Computed values

We ran r2SCAN meta-GGA on Pb2TeO5 (space group C2/c, #15) and found that its magnetic moment is 0.00 μB per formula unit. We ran r²SCAN+D4 on wurtzite-stannite Cu2CdGeS4 (space group Pmn2_1, #31) and found that its total magnetic moment is 0.00 μB/formula unit. We ran r²SCAN+rVV10 on Sr2Dy2CuAuTe6 (space group P2_1/m, #11) (remark: 4f moments left out) and found that its magnetic moment per formula unit is 0.00 μB. We ran r²SCAN+U on CdNi2F9 (space group P1, #1) and found that its magnetic moment is 1.00 μB per formula unit. When FeF4 (space group I4_1md, #109) is calculated with HSE06 hybrid DFT, the net magnetic moment is 0.00 μB per formula unit. When HfZr2Fe2Co7 (space group C2, #5) is calculated with DFT (PBEsol) (remark: another spin order may be lower), the total spin moment is 8.12 μB/formula unit. We ran r2SCAN meta-GGA on Ba2La2NiAs4 (space group P2_1/c, #14) (remark: the magnetic order is undecided) and found that its net moment m per formula unit is 0.27 Bohr magnetons. We ran r2SCAN meta-GGA on LiSrPd (space group P6_3/mmc, #194) and found that its total magnetic moment is 0.00 μB per formula unit. When EuCdSi (space group P-62m, #189) is calculated with r2SCAN meta-GGA, the magnetic moment is 6.98 μB per formula unit. When BaLa5AlSiN2 (space group P4/mmm, #123) is calculated with r2SCAN meta-GGA, the magnetic moment is 0.00 μB per formula unit. When CrOF (space group Pmmn, #59) is calculated with r²SCAN+U+rVV10, the total magnetic moment is 0.00 μB per formula unit. When Hg5Te4S (space group R3m, #160) is calculated with r2SCAN meta-GGA, the total magnetic moment is 0.00 μB per formula unit. When CoFeO2(OH)2 (space group Pm, #6) is calculated with r²SCAN+U, the magnetic moment is 0.00 μB/formula unit. When Ac3O4(N3) (space group Cmmm) is calculated with r²SCANh, the total magnetic moment is 0.00 μB/formula unit. When SrCrTeO6 (space group C2/c, #15) is calculated with r²SCAN+U+rVV10, the magnetic moment per formula unit is 0.00 μB. When YPdSb (space group P6_3mc, #186) is calculated with r2SCAN meta-GGA, the total magnetic moment is 0.00 μB per formula unit. When NbMo2O6 (space group P4_2/mnm, #136) is calculated with r2SCAN meta-GGA, the magnetic moment per formula unit is 0.00 μB. When LaY2BiTa2O12 (space group C2/c, #15) is calculated with r2SCAN meta-GGA, the total spin moment is 0.00 μB per formula unit. When GdMn2Si2 (space group I4/mmm) is calculated with r2SCAN meta-GGA (remark: another spin order may be lower), the magnetic moment is 11.86 μB/formula unit. When RhRuS3 (space group R32, #155) is calculated with DFT (PBE), the net moment per formula unit is 0.00 μB. When Li3ReO5 (space group P2_1, #4) is calculated with r2SCAN meta-GGA, the total magnetic moment is 0.00 μB per formula unit. When CaSn (space group Cmcm, #63) is calculated with r2SCAN meta-GGA, the net moment is 0.00 μB/formula unit. We ran DFT (PBEsol) on L21 MnNi2Sn and found that its net magnetic moment is 3.95 μB per formula unit. When In4AsP3 (space group Amm2) is calculated with r2SCAN meta-GGA, the magnetic moment is 0.00 μB/formula unit.